{"formula": "WZ AlAs", "xc": "GFN1-xTB (tight binding)", "volume of the unit cell [Å³]": 86.77, "number of atoms in the cell": 4}
{"formula": "La2AuZnSi2", "sg": "P-6m2", "xc": "PBEsol", "volume of the unit cell [Å³]": 134.2, "number of formula units Z": 1, "volume per atom [Å³]": 22.36}